PBEsol predicts that HfWCN (P3m1) has an elastic constant C13 of 120.9 GPa, an elastic constant C33 of 789.8 GPa, an elastic constant C44 of 165.1 GPa, a Drude plasma energy (mean over directions) of 3.668 eV, a Drude plasma energy (in the basal plane) of 4.387 eV and a Drude plasma energy (along c) of 1.363 eV.
PBE gives CaZrNb2N4 (R-3m, No. 166) a density of 6.55 g/cm³, an energy above competing phases of 51 meV/atom, a cohesive energy of 6.67 eV/atom and a states at Fermi level of 0.36 per eV per atom.
r2SCAN+rVV10 predicts that antimony telluride iodide (SbTeI) (P3m1, No. 156) has a net magnetic moment of 0.00 μB per atom.
phonons at Γ and the response to a field (r2SCAN+rVV10) gives RbKPtTe2 (Imm2, No. 44) (temperature: 300, bands: hse06, carriers: holes, doping: 19) a static permittivity, as AMSET was given it of 9.5 and a polar phonon's effective energy of 14 meV.
PET-OMat-S (machine-learned potential) gives MnCd3 (P4/mmm, No. 123) (remark: doubtful: it relaxed to a cell whose proportions differ from the given one's by over 8%) a shear modulus (Hill average) of 27.71 GPa, a Young's modulus (Hill average) of 70.63 GPa, an elastic constant C11 of 64.94 GPa, an elastic constant C12 of 46.13 GPa, an elastic constant C13 of 45.40 GPa and an elastic constant C33 of 65.58 GPa.
HSE06@PBE predicts that a 2D slab of Al2TeSe (2L, parallel, top-layer Se over bottom-layer Al) (remark: doubtful) has an ionization potential of 5.47 eV.
PBE predicts that thallium hafnium bromide (Tl2HfBr6) (Fm-3m, No. 225) has a density of 5.68 g/cm³, an energy above competing phases of -24 meV/atom and a cohesive energy of 3.28 eV/atom.
PBEsol predicts that B2NP (P-4m2, No. 115) (ε_[001] = +3%, uniaxial) has a volume of 8.8 Å³ per atom.
r²SCAN gives β-indium sesquiselenide a net magnetic moment of 0.00 μB per atom.
Vashishta (force field) predicts that 2H-carborundum (external pressure of 1.5 GPa) has a lowest optical phonon at the zone centre (negative if imaginary) of 262.8 cm⁻¹.
r2SCAN+rVV10 gives Cd3GaSb3 (P21, No. 4) a density of 6.20 g/cm³ and a cohesive energy of 2.24 eV/atom.
r²SCAN gives Ca6NiGaSn (Immm, No. 71) a density of 3.06 g/cm³, an energy above competing phases of 59 meV/atom, a cohesive energy of 2.94 eV/atom and a states at Fermi level of 0.53 per eV per atom.